Computed values

Calculations on In4Te3 [Pnnm] with r2SCAN+rVV10 yield a total magnetic moment per formula unit of 0.00 μB.